DFT results

- CrTiVTe4 (Cm), temperature: 300: Boltzmann equation in the hybrid HSE06 mean width of the phonons, as a share of their frequency, at 300 K by the Boltzmann equation in HSE06 2.37 %, share of the lattice thermal conductivity that is tunnelling between modes at 300 K by the Boltzmann equation in HSE06 7.41 %
- LiFePO4 (Pnma), temperature: 300: Boltzmann equation in the hybrid HSE06 mean width of the phonons, as a share of their frequency, at 300 K by the Boltzmann equation in HSE06 5.94 %, share of the lattice thermal conductivity that is tunnelling between modes at 300 K by the Boltzmann equation in HSE06 20.84 %